PBEsol, harmonic run on B2 PdAl (Pm-3m) finished: upper bound over lower bound of the lowest phononic bandgap from DFT-PBEsol (taken as 1 without a gap) = 1.44, E_ZPE from PBEsol phonons = 33.8 meV per atom, S_vib (298 K, PBEsol) = 65.8 J/(mol K)
PBEsol, harmonic run on BeZnSn2As4 (I-4) finished: lowest phonon gap edge ratio ω_top/ω_bottom in PBEsol (1 for a gapless spectrum) = 1.89, E_ZPE from PBEsol phonons = 36.1 meV per atom, S_vib (298 K, PBEsol) = 264.8 J/(mol K)
DFT-PBEsol run on Mg4TeSe3 (Cm) finished: mean high-frequency relative permittivity = 5.010, average linear thermal expansion coefficient at room temperature = 3.675 ppm/°C, Grüneisen γ(300 K) = 0.352, heat capacity at constant pressure (300 K) = 185.44 J/(mol K), S_298.15 = 280.24 J/(mol K), zero-frequency electronic refractive index (directional average) = 2.238
PET-OMAD-S (machine-learned potential) run on K2HCl (P4/mmm) finished: average linear thermal expansion coefficient at room temperature = 18.56 ppm/°C, Grüneisen γ(300 K) = 0.680, heat capacity at constant pressure (300 K) = 91.04 J/(mol K), S_298.15 = 144.00 J/(mol K)
DFT-PBEsol run on zinc-blende GaAs (F-43m), at 2 GPa finished: average linear thermal expansion coefficient at room temperature = 4.924 ppm/°C, Grüneisen γ(300 K) = 0.668, heat capacity at constant pressure (300 K) = 46.42 J/(mol K), S_298.15 = 65.32 J/(mol K) [experimental value: GaAs (F-43m): linear thermal expansion coefficient = 5.8 10⁻⁶/K (undoped); GaAs (F-43m) at ambient pressure: Grüneisen parameter = 0.75 (high-temperature value, thermal expansion), standard entropy = 62.17 J/(mol K) (298 K); GaAs (zincblende, F-43m) at ambient pressure: heat capacity = 50.6 J/(mol K) (300 K)]
PET-OMAD-S (machine-learned potential) run on Ca3PbSe4 (Pm-3m) finished: average linear thermal expansion coefficient at room temperature = 15.57 ppm/°C, Grüneisen γ(300 K) = 1.567, heat capacity at constant pressure (300 K) = 197.04 J/(mol K), S_298.15 = 317.12 J/(mol K)
DFT-PBEsol run on Fe2ZrSi2 (I4/mmm) finished: minimum optical phonon frequency ω_min at the Γ point (imaginary modes negative) = 161.7 cm⁻¹, average linear thermal expansion coefficient at room temperature = 6.895 ppm/°C, Grüneisen γ(300 K) = 1.537, heat capacity at constant pressure (300 K) = 108.85 J/(mol K), S_298.15 = 117.35 J/(mol K)
PBEsol, harmonic run on Rb2Mg2HF5 (P4/mmm) finished: highest phonon frequency calculated with PBEsol = 1175 cm⁻¹, PBEsol minimum phonon frequency ω_min (negative if imaginary, otherwise set to 0) = 0 cm⁻¹, PBEsol frequency of the lowest zone-center optical mode (imaginary given as negative) = 97 cm⁻¹, PBEsol harmonic phonon heat capacity CV at 298 K = 206 J/(mol K)
PET-OMAD-S (machine-learned potential) run on W (tungsten) finished: average linear thermal expansion coefficient at room temperature = 5.177 ppm/°C, Grüneisen γ(300 K) = 1.819, heat capacity at constant pressure (300 K) = 24.00 J/(mol K), S_298.15 = 33.81 J/(mol K) [experimental value: linear thermal expansion coefficient = 4.5 10⁻⁶/K (fiber), Grüneisen parameter = 1.62 (derived from expansion, compressibility and heat capacity), heat capacity = 24.3 J/(mol K) (bcc, 298.15 K), standard entropy = 7.8 cal/(mol K) (Na type (bcc), 298 K)]
PET-OMat, quasi-harmonic to first order, at constant pressure (on a structure that the potential relaxed and DFT didn't) run on PrOsC2 (Amm2) finished: heat capacity at constant pressure at 300 K by a learned potential = 78.0 J/(mol K)
PBEsol, harmonic, at constant volume run on RuGe (Pm-3m), element: Ge finished: PBEsol harmonic phonon heat capacity CV at 298 K = 46.8 J/(mol K)
a learned potential, quasi-harmonic to first order, at constant pressure, on a structure that the potential relaxed and DFT didn't run on LuB2C2 (P4/mbm) finished: heat capacity at constant pressure at 300 K by a learned potential = 71.5 J/(mol K)
PBEsol, harmonic run on LiNiH3 (Pm-3m) finished: upper bound over lower bound of the lowest phononic bandgap from DFT-PBEsol (taken as 1 without a gap) = 2.48, E_ZPE from PBEsol phonons = 125.7 meV per atom, S_vib (298 K, PBEsol) = 63.0 J/(mol K), PBEsol harmonic phonon heat capacity CV at 298 K = 73.0 J/(mol K)
r²SCAN+U, harmonic run on Li2CoAlO4 (C2/m) finished: vibrational entropy at 298 K (r2SCAN+U) = 96.0 J/(mol K), wavenumber of the softest cell-doubling mode from r²SCAN+U (negative when imaginary) = 96 cm⁻¹, first phononic bandgap edge ratio f_upper/f_lower from r2SCAN+U (1 when there is no gap) = 1, highest zone-centre mode frequency from r²SCAN+U, neglecting LO–TO splitting = 667 cm⁻¹, largest imaginary phonon frequency (r2SCAN+U, reported as negative, 0 if none) = 0 cm⁻¹, r2SCAN+U frequency of the lowest zone-center optical mode (imaginary reported as negative) = 249 cm⁻¹
DFT-PBEsol run on Y2BiAs (P4/mmm) finished: heat capacity at constant pressure (300 K) = 98.72 J/(mol K), S_298.15 = 158.96 J/(mol K)
PET-OMAD, anharmonic (SCPH), at 300 K (on a structure that the potential relaxed and DFT didn't) run on BaSn4Te5 (Immm), temperature: 300 finished: V(300 K) from SCPH with an ML potential = 34.15 A^3/atom, lattice vibrational entropy at room temperature (SCPH, ML force field) = 519 J/(mol K)
PET-MAD, harmonic (on a structure that the potential relaxed and DFT didn't) run on Cs2TlSrBr5 (P2_1/m) finished: upper-to-lower edge frequency ratio of the lowest phonon band gap (machine-learning potential, 1 if no gap) = 1, EZP (ML potential) = 13.1 meV per atom, MLIP vibrational entropy S_vib at 298 K = 503.1 J/(mol K), harmonic vibrational heat capacity at T = 298 K using a machine-learning force field (MLFF) = 221.4 J/(mol K)
PBEsol, harmonic run on PbZrO3 (lead zirconate) (R3c) finished: upper bound over lower bound of the lowest phononic bandgap from DFT-PBEsol (taken as 1 without a gap) = 1.09, E_ZPE from PBEsol phonons = 50.1 meV per atom, S_vib (298 K, PBEsol) = 138.5 J/(mol K)
PET-MAD, quasi-harmonic to first order, at constant pressure (on a structure that the potential relaxed and DFT didn't) run on LiNbTe2 (P6_3/mmc) finished: heat capacity at constant pressure at 300 K by a learned potential = 96.0 J/(mol K)
PET-OMAD-S (machine-learned potential) run on Ga3P2As (I-4m2) finished: minimum optical phonon frequency ω_min at the Γ point (imaginary modes negative) = 77.53 cm⁻¹, average linear thermal expansion coefficient at room temperature = 5.415 ppm/°C, Grüneisen γ(300 K) = 0.669, heat capacity at constant pressure (300 K) = 135.06 J/(mol K), S_298.15 = 175.20 J/(mol K)
r²SCAN, quasi-harmonic to first order, at constant pressure, with the electrons' part, if any run on NdGd(BO3)2 (P2_1/m) finished: heat capacity at constant pressure at room temperature (r2SCAN) = 169 J/(mol K)
DFT-PBEsol run on K2CuP (Cmcm) finished: minimum optical phonon frequency ω_min at the Γ point (imaginary modes negative) = 75.66 cm⁻¹, average linear thermal expansion coefficient at room temperature = 29.10 ppm/°C, Grüneisen γ(300 K) = 1.403, heat capacity at constant pressure (300 K) = 98.40 J/(mol K), S_298.15 = 155.00 J/(mol K)
PET-OMAD-S (machine-learned potential) run on GaAl2N3 (I-4m2) finished: minimum optical phonon frequency ω_min at the Γ point (imaginary modes negative) = 203.8 cm⁻¹, average linear thermal expansion coefficient at room temperature = 3.487 ppm/°C, Grüneisen γ(300 K) = 0.794, heat capacity at constant pressure (300 K) = 97.80 J/(mol K), S_298.15 = 76.02 J/(mol K)
DFT-PBEsol run on alpha-Ti (P63/mmc) finished: minimum optical phonon frequency ω_min at the Γ point (imaginary modes negative) = 126.9 cm⁻¹, average linear thermal expansion coefficient at room temperature = 7.456 ppm/°C, Grüneisen γ(300 K) = 1.105, heat capacity at constant pressure (300 K) = 24.31 J/(mol K), S_298.15 = 31.73 J/(mol K) [experimental value: linear thermal expansion coefficient = 8.4 10⁻⁶/K (hcp, 298 K), Grüneisen parameter = 1.2 (hcp, 293 K), heat capacity = 24.8 J/(mol K) (α, 293 K), standard entropy = 30.54 J/(mol K) (α, 298 K)]
PBEsol, harmonic run on CaCo2Si2 (I4/mmm) finished: upper bound over lower bound of the lowest phononic bandgap from DFT-PBEsol (taken as 1 without a gap) = 1.37, E_ZPE from PBEsol phonons = 49.5 meV per atom, S_vib (298 K, PBEsol) = 112.5 J/(mol K)
a learned potential, quasi-harmonic to first order, at constant pressure, on a structure that the potential relaxed and DFT didn't run on Zn2V2O7 (zinc pyrovanadate) (P2_1/c) finished: heat capacity at constant pressure at 300 K by a learned potential = 206 J/(mol K)
r²SCAN+rVV10, harmonic, at constant volume run on Pb7PtI16 (P-1), element: Pt finished: lattice specific heat at 298 K in the harmonic approximation (r2SCAN) = 593 J/(mol K)
r²SCAN, quasi-harmonic to first order, at constant pressure run on LiScHf2N4 (I-4m2) finished: heat capacity at constant pressure at room temperature (r2SCAN) = 156.8 J/(mol K)
PET-OMAD-S (machine-learned potential) run on elpasolite Cs2NaScF6 (Fm-3m) finished: minimum optical phonon frequency ω_min at the Γ point (imaginary modes negative) = 73.58 cm⁻¹, average linear thermal expansion coefficient at room temperature = 34.04 ppm/°C, Grüneisen γ(300 K) = 1.778, heat capacity at constant pressure (300 K) = 238.1 J/(mol K), S_298.15 = 322.6 J/(mol K)
r²SCAN+rVV10, harmonic run on LiAlSn2As4 (I-4) finished: ratio of the frequencies just above and just below the lowest phonon gap in r2SCAN (1 for a gapless spectrum) = 1.38, DFT-r2SCAN zero point energy = 37.2 meV per atom, harmonic vibrational entropy at 298 K from r2SCAN = 259.2 J/(mol K)
a learned potential, harmonic, at constant volume, on a structure that the potential relaxed and DFT didn't run on hexagonal Pd2As finished: harmonic vibrational heat capacity at T = 298 K using a machine-learning force field (MLFF) = 72.0 J/(mol K)
DFT-PBE run on NaCl-type rubidium iodide (RbI) finished: average linear thermal expansion coefficient at room temperature = 46.29 ppm/°C, Grüneisen γ(300 K) = 1.666, heat capacity at constant pressure (300 K) = 53.04 J/(mol K), S_298.15 = 121.82 J/(mol K) [experimental value: linear thermal expansion coefficient = 39.5 10⁻⁶/K (300 K), Grüneisen parameter = 1.447 (rock salt, single crystal, 300 K), heat capacity = 51.6 J/(mol K) (283 K), standard entropy = 118.4 J/(mol K) (298 K)]